Calculated properties

Calculations on Pb2Ti3O8 [C2/m] with r2SCAN+rVV10 yield a unit-cell volume (Z = 2) of 354.1 Å³.